Computed values

TaHg2Ga (P4/mmm); r2SCAN; unit cell volume (4 atoms) 74.12 Å³
Sn5Si3 (P-43m); PET-OMAD-S (machine-learned potential); unit cell volume 230.0 Å³; number of formula units Z 1; volume per atom 28.75 Å³
KNaH2Se2 (Pm); MACE-MPA-0+D3(BJ) (machine-learned potential) (remark: doubtful: it relaxed to a cell whose proportions differ from the given one's by over 8%); unit cell volume 131.9 Å³; number of formula units Z 1
SrLaCuSe3 (Pnma); r2SCAN; unit cell volume 606.5 Å³; number of atoms in the cell 24